When Ni4Ag3In3 (P2/m) is calculated with r²SCAN, the unit cell volume (10 atoms) is 167.1 Å³.

We ran GGA-PBEsol on Ga2Al2PBi3 (R3m) and found that its unit cell volume (hexagonal axes, Z = 3) is 691.7 Å³ and its volume per atom is 28.82 Å³.

When LaNi2Th2N5 (Immm) is calculated with GGA-PBEsol, the unit cell volume is 269.0 Å³ and the number of atoms in the cell is 20.

When LiCo2FeO6 (P1) is calculated with r²SCAN+U, the unit cell volume is 91.10 Å³ and the number of formula units Z is 1.